{"compound": "Y4La2Ca", "space_group": "R-3m", "method": "DFT (r2SCAN)", "3d-projected local density of states at the Fermi level per eV per calcium atom": 0.41, "5d-projected local density of states at the Fermi level per eV per lanthanum atom": 0.54, "4f-projected local density of states at the Fermi level per eV per lanthanum atom": 0.086, "4d-projected local density of states at the Fermi level per eV per yttrium atom": 0.87}
{"compound": "Sn3Rh4Sr2Sb", "space_group": "P-4m2", "method": "DFT (r2SCAN)", "4d-projected local density of states at the Fermi level per eV per strontium atom": 0.41, "4d-projected local density of states at the Fermi level per eV per rhodium atom": 0.50, "5s-projected local density of states at the Fermi level per eV per tin atom": 0.052, "5p-projected local density of states at the Fermi level per eV per tin atom": 0.41, "5s-projected local density of states at the Fermi level per eV per antimony atom": 0.027, "5p-projected local density of states at the Fermi level per eV per antimony atom": 0.49}
{"compound": "SnIrSc2", "space_group": "P4/mmm", "method": "DFT (r2SCAN)", "3d-projected local density of states at the Fermi level per eV per scandium atom": 0.76, "5d-projected local density of states at the Fermi level per eV per iridium atom": 0.16, "5s-projected local density of states at the Fermi level per eV per tin atom": 0.045, "5p-projected local density of states at the Fermi level per eV per tin atom": 0.25}
{"compound": "ZnPdZr6", "space_group": "Pm-3", "method": "DFT (r2SCAN)", "4d-projected local density of states at the Fermi level per eV per zirconium atom": 1.45, "4d-projected local density of states at the Fermi level per eV per palladium atom": 0.24, "3d-projected local density of states at the Fermi level per eV per zinc atom": 0.028}
{"compound": "AuYLaSi3", "space_group": "Fmmm", "method": "DFT (r2SCAN)", "5d-projected local density of states at the Fermi level per eV per lanthanum atom": 0.51, "4f-projected local density of states at the Fermi level per eV per lanthanum atom": 0.068, "4d-projected local density of states at the Fermi level per eV per yttrium atom": 0.72, "5d-projected local density of states at the Fermi level per eV per gold atom": 0.059, "3p-projected local density of states at the Fermi level per eV per silicon atom": 0.089}
{"compound": "SrRhBi", "space_group": "P21/c", "method": "r²SCAN+rVV10", "4d-projected local density of states at the Fermi level per eV per strontium atom": 0.14, "4d-projected local density of states at the Fermi level per eV per rhodium atom": 0.29, "6s-projected local density of states at the Fermi level per eV per bismuth atom": 0.022, "6p-projected local density of states at the Fermi level per eV per bismuth atom": 0.22}
{"compound": "Rh3Ta2Ca", "space_group": "P4/mmm", "method": "DFT (r2SCAN)", "3d-projected local density of states at the Fermi level per eV per calcium atom": 0.31, "5d-projected local density of states at the Fermi level per eV per tantalum atom": 1.22, "4d-projected local density of states at the Fermi level per eV per rhodium atom": 0.64}
{"compound": "CoFe6", "space_group": "R-3", "method": "DFT (r2SCAN)", "3d-projected local density of states at the Fermi level per eV per iron atom": 0.61, "3d-projected local density of states at the Fermi level per eV per cobalt atom": 0.29}
{"compound": "Pt4RhLa7", "space_group": "Cm", "method": "DFT (r2SCAN)", "5d-projected local density of states at the Fermi level per eV per lanthanum atom": 0.80, "4f-projected local density of states at the Fermi level per eV per lanthanum atom": 0.090, "4d-projected local density of states at the Fermi level per eV per rhodium atom": 0.11, "5d-projected local density of states at the Fermi level per eV per platinum atom": 0.072}
{"compound": "ordered ScMg0.5Zn0.5", "space_group": "P4/mmm", "method": "DFT (r2SCAN)", "3d-projected local density of states at the Fermi level per eV per scandium atom": 1.56, "3d-projected local density of states at the Fermi level per eV per zinc atom": 0.029}
{"compound": "Ga2Pd4YLa", "space_group": "P-6m2", "method": "DFT (r2SCAN)", "5d-projected local density of states at the Fermi level per eV per lanthanum atom": 0.66, "4f-projected local density of states at the Fermi level per eV per lanthanum atom": 0.078, "4d-projected local density of states at the Fermi level per eV per yttrium atom": 0.49, "4d-projected local density of states at the Fermi level per eV per palladium atom": 0.16, "4s-projected local density of states at the Fermi level per eV per gallium atom": 0.039, "4p-projected local density of states at the Fermi level per eV per gallium atom": 0.67}
{"compound": "Zn4Ni15Ge", "space_group": "P4/mmm", "method": "DFT (r2SCAN)", "3d-projected local density of states at the Fermi level per eV per nickel atom": 0.66, "3d-projected local density of states at the Fermi level per eV per zinc atom": 0.021, "4s-projected local density of states at the Fermi level per eV per germanium atom": 0.088, "4p-projected local density of states at the Fermi level per eV per germanium atom": 0.20}
{"compound": "ZnCo4Ge6", "space_group": "I-42m", "method": "DFT (r2SCAN)", "3d-projected local density of states at the Fermi level per eV per cobalt atom": 0.37, "3d-projected local density of states at the Fermi level per eV per zinc atom": 0.004, "4s-projected local density of states at the Fermi level per eV per germanium atom": 0.021, "4p-projected local density of states at the Fermi level per eV per germanium atom": 0.12}
{"compound": "Hf2Ta2Pd", "space_group": "I4/mmm", "method": "DFT (r2SCAN)", "5d-projected local density of states at the Fermi level per eV per hafnium atom": 0.71, "5d-projected local density of states at the Fermi level per eV per tantalum atom": 0.89, "4d-projected local density of states at the Fermi level per eV per palladium atom": 0.16}
{"compound": "In4Pt", "space_group": "P4/mmm", "method": "DFT (r2SCAN)", "5d-projected local density of states at the Fermi level per eV per platinum atom": 0.24, "5s-projected local density of states at the Fermi level per eV per indium atom": 0.063, "5p-projected local density of states at the Fermi level per eV per indium atom": 0.39}
{"compound": "Bi2Te", "space_group": "P-3m1", "method": "r²SCAN+rVV10", "6s-projected local density of states at the Fermi level per eV per bismuth atom": 0.003, "6p-projected local density of states at the Fermi level per eV per bismuth atom": 0.046, "5s-projected local density of states at the Fermi level per eV per tellurium atom": 0.008, "5p-projected local density of states at the Fermi level per eV per tellurium atom": 0.017}
{"compound": "Rb3MgPa3S8", "space_group": "R-3m", "method": "r²SCAN+rVV10", "6d-projected local density of states at the Fermi level per eV per protactinium atom": 0.70, "5f-projected local density of states at the Fermi level per eV per protactinium atom": 1.47, "3p-projected local density of states at the Fermi level per eV per sulfur atom": 0.063}
{"compound": "MgIr2Si2", "space_group": "I4/mmm", "method": "DFT (r2SCAN)", "5d-projected local density of states at the Fermi level per eV per iridium atom": 0.36, "3p-projected local density of states at the Fermi level per eV per silicon atom": 0.21}
{"compound": "GaYLa2N", "space_group": "P4/mmm", "method": "DFT (r2SCAN)", "5d-projected local density of states at the Fermi level per eV per lanthanum atom": 0.58, "4f-projected local density of states at the Fermi level per eV per lanthanum atom": 0.055, "4d-projected local density of states at the Fermi level per eV per yttrium atom": 0.63, "4s-projected local density of states at the Fermi level per eV per gallium atom": 0.003, "4p-projected local density of states at the Fermi level per eV per gallium atom": 0.075, "2p-projected local density of states at the Fermi level per eV per nitrogen atom": 0.035}
{"compound": "CuPtLaCa", "space_group": "Amm2", "method": "DFT (r2SCAN)", "3d-projected local density of states at the Fermi level per eV per calcium atom": 0.46, "5d-projected local density of states at the Fermi level per eV per lanthanum atom": 1.13, "4f-projected local density of states at the Fermi level per eV per lanthanum atom": 0.11, "5d-projected local density of states at the Fermi level per eV per platinum atom": 0.13, "3d-projected local density of states at the Fermi level per eV per copper atom": 0.064}
{"compound": "Ga7Ag2Sr3", "space_group": "R-3m", "method": "DFT (r2SCAN)", "4d-projected local density of states at the Fermi level per eV per strontium atom": 0.39, "4d-projected local density of states at the Fermi level per eV per silver atom": 0.049, "4s-projected local density of states at the Fermi level per eV per gallium atom": 0.060, "4p-projected local density of states at the Fermi level per eV per gallium atom": 0.34}
{"compound": "BiNiAs", "space_group": "Pmn2_1", "method": "DFT (r2SCAN)", "3d-projected local density of states at the Fermi level per eV per nickel atom": 0.52, "6s-projected local density of states at the Fermi level per eV per bismuth atom": 0.054, "6p-projected local density of states at the Fermi level per eV per bismuth atom": 0.32, "4s-projected local density of states at the Fermi level per eV per arsenic atom": 0.052, "4p-projected local density of states at the Fermi level per eV per arsenic atom": 0.41}
{"compound": "SrMg2Ga", "space_group": "Cmcm", "method": "DFT (r2SCAN)", "4d-projected local density of states at the Fermi level per eV per strontium atom": 0.72, "4s-projected local density of states at the Fermi level per eV per gallium atom": 0.021, "4p-projected local density of states at the Fermi level per eV per gallium atom": 0.74}
{"compound": "Al2V2Nb", "space_group": "C2/m", "method": "DFT (r2SCAN)", "4d-projected local density of states at the Fermi level per eV per niobium atom": 0.44, "3d-projected local density of states at the Fermi level per eV per vanadium atom": 0.70, "3p-projected local density of states at the Fermi level per eV per aluminum atom": 0.12}
{"compound": "PtNb5Ta2", "space_group": "I4/mmm", "method": "DFT (r2SCAN)", "5d-projected local density of states at the Fermi level per eV per tantalum atom": 0.45, "4d-projected local density of states at the Fermi level per eV per niobium atom": 0.66, "5d-projected local density of states at the Fermi level per eV per platinum atom": 0.44}
{"compound": "ZnY2Sb", "space_group": "Amm2", "method": "r²SCAN+rVV10", "4d-projected local density of states at the Fermi level per eV per yttrium atom": 1.04, "3d-projected local density of states at the Fermi level per eV per zinc atom": 0.015, "5s-projected local density of states at the Fermi level per eV per antimony atom": 0.006, "5p-projected local density of states at the Fermi level per eV per antimony atom": 0.064}
{"compound": "V2CrNi6", "space_group": "C2/m", "method": "DFT (r2SCAN)", "3d-projected local density of states at the Fermi level per eV per vanadium atom": 1.05, "3d-projected local density of states at the Fermi level per eV per chromium atom": 0.88, "3d-projected local density of states at the Fermi level per eV per nickel atom": 0.65}
{"compound": "Bi6ThCe2Ba3", "space_group": "C2/m", "method": "r²SCAN+rVV10", "6p-projected local density of states at the Fermi level per eV per bismuth atom": 0.18}
{"compound": "SrCaGa3", "space_group": "Cmcm", "method": "DFT (r2SCAN)", "4d-projected local density of states at the Fermi level per eV per strontium atom": 0.42, "3d-projected local density of states at the Fermi level per eV per calcium atom": 0.34, "4s-projected local density of states at the Fermi level per eV per gallium atom": 0.008, "4p-projected local density of states at the Fermi level per eV per gallium atom": 0.50}
{"compound": "Ag5OF4", "space_group": "I4/m", "method": "DFT (r2SCAN)", "4d-projected local density of states at the Fermi level per eV per silver atom": 0.49, "2p-projected local density of states at the Fermi level per eV per oxygen atom": 1.19, "2p-projected local density of states at the Fermi level per eV per fluorine atom": 0.14}
{"compound": "SnAgPtPd", "space_group": "F-43m", "method": "DFT (r2SCAN)", "4d-projected local density of states at the Fermi level per eV per palladium atom": 0.27, "5d-projected local density of states at the Fermi level per eV per platinum atom": 0.33, "4d-projected local density of states at the Fermi level per eV per silver atom": 0.069, "5s-projected local density of states at the Fermi level per eV per tin atom": 0.086, "5p-projected local density of states at the Fermi level per eV per tin atom": 0.44}
{"compound": "Pd6ZrTe", "space_group": "P4/mmm", "method": "DFT (r2SCAN)", "4d-projected local density of states at the Fermi level per eV per zirconium atom": 0.53, "4d-projected local density of states at the Fermi level per eV per palladium atom": 0.34, "5s-projected local density of states at the Fermi level per eV per tellurium atom": 0.027, "5p-projected local density of states at the Fermi level per eV per tellurium atom": 1.09}